Simulation summary

BEEF-vdW run on Nb2AsP (Cm) finished: conventional cell volume = 269.9 Å³, number of atoms in the cell = 16
r2SCAN meta-GGA run on monoclinic Sr₆Y₂Ga₄O₁₅ (C2) finished: unit cell volume = 804.6 Å³, number of atoms in the cell = 54
r2SCAN meta-GGA run on AcCmV2O8 (I-4m2) finished: volume of the unit cell = 367.0 Å³, number of atoms in the cell = 24, volume per atom = 15.29 Å³
r2SCAN+rVV10 run on needle-like strontium hafnium selenide finished: volume of the unit cell (20 atoms) = 509.0 Å³